Calculated properties

RbPbBr$_{2}$Cl (space group #140) by r2SCAN+rVV10 -> m*$_{DOS}$ (electrons) 0.60 m0, N$_{C}$ (300 K) 1.2e+19 cm^-3, energy of the next conduction band above the lowest one 0.00 eV, hole effective mass 0.29 m0, hole DOS mass m$_{dh}$ 0.28 m0, effective valence band density of states (300 K) 3.7e+18 cm^-3
γ-Co$_{2}$SiO$_{4}$ by r2SCAN+U -> m*$_{DOS}$ (electrons) 8.7 m0, N$_{C}$ (300 K) 6.4e+20 cm^-3, splitting between the lowest CB and the next like-spin CB 0.00 eV, energy distance to the bottom of the conduction band of opposite spin 0.94 eV, hole effective mass 4.8 m0, hole DOS mass m$_{dh}$ 3.3 m0
monoclinic CoAs$_{2}$ by r²SCAN -> m*$_{DOS}$ (electrons) 1.9 m0, N$_{C}$ (300 K) 6.4e+19 cm^-3, energy of the next conduction band above the lowest one 0.00 eV, hole effective mass 0.56 m0, hole DOS mass m$_{dh}$ 0.99 m0, effective valence band density of states (300 K) 2.5e+19 cm^-3
C$_{12}$H$_{6}$Br$_{4}$ (space group #15) by r2SCAN+rVV10 -> m*$_{DOS}$ (electrons) 3.4 m0, N$_{C}$ (300 K) 1.5e+20 cm^-3, energy of the next conduction band above the lowest one 0.28 eV, hole effective mass 10 m0, hole DOS mass m$_{dh}$ 10 m0, effective valence band density of states (300 K) 8.3e+20 cm^-3
Ge$_{2}$ON$_{2}$ (space group #9) by r²SCAN -> m*$_{DOS}$ (electrons) 0.33 m0, N$_{C}$ (300 K) 4.7e+18 cm^-3, energy of the next conduction band above the lowest one 2.09 eV, hole effective mass 2.0 m0, hole DOS mass m$_{dh}$ 3.3 m0, effective valence band density of states (300 K) 1.5e+20 cm^-3
BiTeI (space group P3m1) by r2SCAN+rVV10 -> m*$_{DOS}$ (electrons) 0.40 m0, N$_{C}$ (300 K) 6.4e+18 cm^-3, energy of the next conduction band above the lowest one 0.48 eV, hole effective mass 0.80 m0, hole DOS mass m$_{dh}$ 2.2 m0, effective valence band density of states (300 K) 7.9e+19 cm^-3
WBr2Cl2 (space group #12) by r2SCAN+U+rVV10 -> m*$_{DOS}$ (electrons) 6.7 m0, N$_{C}$ (300 K) 4.3e+20 cm^-3, splitting between the lowest CB and the next like-spin CB 0.09 eV, hole effective mass 6.1 m0, hole DOS mass m$_{dh}$ 7.5 m0, effective valence band density of states (300 K) 5.2e+20 cm^-3
C$_{6}$H$_{6}$N$_{6}$S (space group #14) by r2SCAN+rVV10 -> m*$_{DOS}$ (electrons) 5.9 m0, N$_{C}$ (300 K) 3.6e+20 cm^-3, energy of the next conduction band above the lowest one 0.00 eV, hole effective mass 18 m0, hole DOS mass m$_{dh}$ 17 m0, effective valence band density of states (300 K) 1.7e+21 cm^-3
CeGdCu$_{2}$O$_{2}$S$_{2}$ (space group #99) by r²SCAN -> m*$_{DOS}$ (electrons) 1.3 m0, N$_{C}$ (300 K) 3.6e+19 cm^-3, splitting between the lowest CB and the next like-spin CB 0.52 eV, energy distance to the bottom of the conduction band of opposite spin 0.36 eV, hole effective mass 22 m0, hole DOS mass m$_{dh}$ 9.5 m0
CsLaIn2Br6 (space group R3) by r2SCAN+rVV10 -> m*$_{DOS}$ (electrons) 21 m0, N$_{C}$ (300 K) 2.5e+21 cm^-3, energy of the next conduction band above the lowest one 0.03 eV, hole effective mass 2.9 m0, hole DOS mass m$_{dh}$ 2.6 m0, effective valence band density of states (300 K) 1e+20 cm^-3
SrCo(SeO$_{4}$)$_{2}$ (space group #148) by r2SCAN+U -> m*$_{DOS}$ (electrons) 0.33 m0, N$_{C}$ (300 K) 4.7e+18 cm^-3, splitting between the lowest CB and the next like-spin CB 0.52 eV, energy distance to the bottom of the conduction band of opposite spin 0.08 eV, hole effective mass 5.6 m0, hole DOS mass m$_{dh}$ 9.2 m0
ZnRh$_{2}$Te$_{4}$ (space group #227) by r2SCAN+rVV10 -> m*$_{DOS}$ (electrons) 2.6 m0, N$_{C}$ (300 K) 1.1e+20 cm^-3, energy of the next conduction band above the lowest one 0.00 eV, hole effective mass 1.9 m0, hole DOS mass m$_{dh}$ 4.7 m0, effective valence band density of states (300 K) 2.6e+20 cm^-3
CaCuP4O12 (space group C2/c) by r²SCAN -> m*$_{DOS}$ (electrons) 20 m0, N$_{C}$ (300 K) 2.3e+21 cm^-3, splitting between the lowest CB and the next like-spin CB 3.81 eV, hole DOS mass m$_{dh}$ 19 m0, effective valence band density of states (300 K) 2.2e+21 cm^-3, energy offset ΔE to the next same-spin valence band 0.62 eV
PaHTeSe (space group #160) by r2SCAN+rVV10 -> m*$_{DOS}$ (electrons) 12 m0, N$_{C}$ (300 K) 9.9e+20 cm^-3, energy of the next conduction band above the lowest one 0.18 eV, hole effective mass 1.2 m0, hole DOS mass m$_{dh}$ 3.7 m0, effective valence band density of states (300 K) 1.8e+20 cm^-3
CdHfGeO$_{5}$ (space group #15) by r²SCAN -> m*$_{DOS}$ (electrons) 0.38 m0, N$_{C}$ (300 K) 6e+18 cm^-3, energy of the next conduction band above the lowest one 2.15 eV, hole effective mass 4.2 m0, hole DOS mass m$_{dh}$ 10 m0, effective valence band density of states (300 K) 8.2e+20 cm^-3
Cs$_{2}$Hg(NO$_{3}$)$_{2}$ (space group #12) by r²SCAN -> m*$_{DOS}$ (electrons) 1.7 m0, N$_{C}$ (300 K) 5.6e+19 cm^-3, energy of the next conduction band above the lowest one 0.47 eV, hole effective mass 3.3 m0, hole DOS mass m$_{dh}$ 7.5 m0, effective valence band density of states (300 K) 5.2e+20 cm^-3
NaH$_{2}$PO$_{4}$ (space group #14) by r²SCAN -> m*$_{DOS}$ (electrons) 0.52 m0, N$_{C}$ (300 K) 9.5e+18 cm^-3, energy of the next conduction band above the lowest one 0.71 eV, hole effective mass 23 m0, hole DOS mass m$_{dh}$ 12 m0, effective valence band density of states (300 K) 9.9e+20 cm^-3
Na$_{3}$Ca$_{3}$AlSb$_{4}$ (space group #186) by r2SCAN+rVV10 -> m*$_{DOS}$ (electrons) 0.43 m0, N$_{C}$ (300 K) 7.1e+18 cm^-3, energy of the next conduction band above the lowest one 0.51 eV, hole effective mass 0.34 m0, hole DOS mass m$_{dh}$ 0.43 m0, effective valence band density of states (300 K) 7.1e+18 cm^-3
C$_{18}$H$_{28}$N$_{2}$Si$_{2}$ (space group #2) by r2SCAN+rVV10 -> m*$_{DOS}$ (electrons) 5.1 m0, N$_{C}$ (300 K) 2.9e+20 cm^-3, energy of the next conduction band above the lowest one 0.25 eV, hole effective mass 4.0 m0, hole DOS mass m$_{dh}$ 6.5 m0, effective valence band density of states (300 K) 4.1e+20 cm^-3
Mg$_{2}$MoO$_{4}$(SeO$_{3}$) (space group #4) by r²SCAN -> m*$_{DOS}$ (electrons) 19 m0, N$_{C}$ (300 K) 2e+21 cm^-3, energy of the next conduction band above the lowest one 0.00 eV, hole effective mass 2.6 m0, hole DOS mass m$_{dh}$ 2.6 m0, effective valence band density of states (300 K) 1.1e+20 cm^-3
C$_{5}$H$_{7}$N$_{3}$ (space group #19) by r2SCAN+rVV10 -> m*$_{DOS}$ (electrons) 7.8 m0, N$_{C}$ (300 K) 5.5e+20 cm^-3, energy of the next conduction band above the lowest one 0.00 eV, hole effective mass 5.6 m0, hole DOS mass m$_{dh}$ 5.9 m0, effective valence band density of states (300 K) 3.6e+20 cm^-3
K$_{2}$Tl$_{2}$CdF$_{6}$ (space group #12) by r²SCAN -> m*$_{DOS}$ (electrons) 1.0 m0, N$_{C}$ (300 K) 2.5e+19 cm^-3, energy of the next conduction band above the lowest one 0.52 eV, hole effective mass 2.1 m0, hole DOS mass m$_{dh}$ 2.6 m0, effective valence band density of states (300 K) 1e+20 cm^-3
LiInTeSe (space group #24) by r2SCAN+rVV10 -> m*$_{DOS}$ (electrons) 0.25 m0, N$_{C}$ (300 K) 3.1e+18 cm^-3, energy of the next conduction band above the lowest one 0.95 eV, hole effective mass 0.85 m0, hole DOS mass m$_{dh}$ 2.6 m0, effective valence band density of states (300 K) 1e+20 cm^-3
AcPuO4(OH)2 (space group P-1) by r²SCAN -> m*$_{DOS}$ (electrons) 9.1 m0, N$_{C}$ (300 K) 6.9e+20 cm^-3, splitting between the lowest CB and the next like-spin CB 0.05 eV, hole effective mass 12 m0, hole DOS mass m$_{dh}$ 10 m0, effective valence band density of states (300 K) 8.2e+20 cm^-3